Simulation summary

cubic Al2CuCo [Fm-3m] / EAM (force field) / conventional cell volume: 213.4 Å³ / number of atoms in the cell: 16
triclinic C10H10F3NO7 [P-1] / r²SCAN+rVV10 / unit cell volume (Z = 2): 559.9 Å³ / volume per atom: 9.030 Å³
cubic AlCu2Ni [F-43m] / DFT (PBE) / unit cell volume: 194.6 Å³ / number of atoms in the cell: 16
cubic TaTl3S4 [I-43m] / SCAN / cell volume: 458.1 Å³ / number of formula units Z: 2
Zr3IrCo2 [P-3m1] / SevenNet-0 (machine-learned potential) / unit cell volume: 204.7 Å³ / number of atoms in the cell: 12
rhombohedral MoTiTaP3 [R3] / DFT (PBEsol) / conventional cell volume (hexagonal axes): 266.1 Å³ / number of atoms in the cell: 18 / volume per atom: 14.78 Å³
BC4 [R-3m] / DFT (PBE) / volume of the conventional unit cell (hexagonal axes): 182.1 Å³ / number of formula units Z: 6
tetragonal PtPdCr [P4/mmm] / DFT (PBE) / volume of the conventional unit cell (Z = 4): 176.3 Å³
monoclinic PtHfS4 [P2/m] / SevenNet-0+D3(BJ) (machine-learned potential) / unit cell volume: 112.9 Å³ / number of atoms in the cell: 6
tetragonal GaInSe2 [P4/mmm] / PET-OMat-S (machine-learned potential) / unit cell volume: 95.63 Å³ / number of formula units Z: 1 / volume per atom: 23.91 Å³
rhombohedral TlZnCo3Sb12 [R-3] / DFT (r2SCAN) / unit cell volume (hexagonal axes, 51 atoms): 1204 Å³
Cs2I2S5O [Cm] / hybrid DFT (HSE06) / volume of the conventional unit cell: 670.8 Å³ / number of atoms in the cell: 20
orthorhombic CoSc3Si2 [Pnma] / DFT (r2SCAN) / volume of the conventional unit cell (24 atoms): 426.0 Å³
cubic HfMgF6 [Fm-3m] / DFT (r2SCAN) / unit cell volume: 502.7 Å³ / number of formula units Z: 4
tetragonal Be4CsP3 [P4/mmm] / DFT (r2SCAN) / conventional cell volume (8 atoms): 136.8 Å³ / volume per atom: 17.10 Å³
tetragonal yttrium oxychloride / DFT (r2SCAN) / unit cell volume (Z = 2): 101.5 Å³
triclinic Zr3GeO7 [P-1] / r²SCANh / conventional cell volume (Z = 4): 535.9 Å³
Zn2Al2S2Se3 [P-3m1] / r²SCAN+D3(BJ) / unit cell volume: 188.4 Å³ / number of atoms in the cell: 9
tetragonal barium manganese arsenide [I4/mmm] / rev-vdW-DF2 / cell volume (10 atoms): 217.2 Å³
tetragonal Rh3MoTi4 [P4/mmm] / DFT (PBEsol) / conventional cell volume (8 atoms): 117.1 Å³
hexagonal neptunium trichloride [P6_3/m] / MACE-MPA-0 (machine-learned potential) / volume of the unit cell (Z = 2): 207.2 Å³ / volume per atom: 25.90 Å³
HfZrTa2O8 [I-4] / MACE-MPA-0 (machine-learned potential) / conventional cell volume: 275.1 Å³ / number of formula units Z: 2
orthorhombic Co5Mn6Cr [Cmmm] / DFT (r2SCAN) / unit cell volume (24 atoms): 284.2 Å³
tetragonal InCd2NaS4 [I-42m] / DFT (r2SCAN) / cell volume V (Z = 2): 416.0 Å³
Al5P3As2 [R3m] / DFT (PBE) / cell volume (hexagonal axes): 656.7 Å³ / number of formula units Z: 3
La2NiSb [Pnma] / DFT (PBEsol) / volume of the unit cell (Z = 4): 424.5 Å³
Sr2EuPbO [P4/mmm] / r²SCAN+rVV10 / conventional cell volume (5 atoms): 132.9 Å³
tetragonal FeHgC4N4S4 [I-4] / DFT (r2SCAN) / unit cell volume (28 atoms): 556.7 Å³
NaAg2 [Fd-3m] / SevenNet-0 (machine-learned potential) / unit cell volume (24 atoms): 521.2 Å³
tetragonal Al2PdIr2CrTi2 [P-4m2] / DFT (r2SCAN) / conventional cell volume (Z = 1): 113.4 Å³ / volume per atom: 14.18 Å³
Mg2MnAu8 [C2/m] / DFT (r2SCAN) / unit-cell volume (Z = 2): 379.1 Å³
orthorhombic Fe2C7O7S2 [Pnma] / r²SCAN+rVV10 / cell volume: 1112 Å³ / number of formula units Z: 4